Computed values

Li<sub>2</sub>PbNAs (P4/mmm, tetragonal), biaxial ε<sub>∥</sub> = +0.5%, (001) plane; DFT-PBE; lowest optical phonon at the zone centre (negative if imaginary): -26.75 cm⁻¹
WNbCSi (Pmm2, orthorhombic); DFT-PBEsol; lowest optical phonon at the zone centre (negative if imaginary): 105.2 cm⁻¹
GaAlP2 (P3m1); DFT-PBEsol; lowest optical phonon at the zone centre (negative if imaginary): 88.54 cm⁻¹; mean lattice thermal conductivity at 300 K: 49.37 W/(m K); lattice thermal conductivity across the c axis at 300 K: 53.50 W/(m K); lattice thermal conductivity along the c axis at 300 K: 41.10 W/(m K); mean lattice thermal conductivity at 300 K with a single isotope of each element: 50.49 W/(m K)
platinum monogermanide (PtGe) (P6<sub>3</sub>/mmc, hexagonal), at the lattice parameters of PtSn; DFT-PBEsol; lowest optical phonon at the zone centre (negative if imaginary): -42.12 cm⁻¹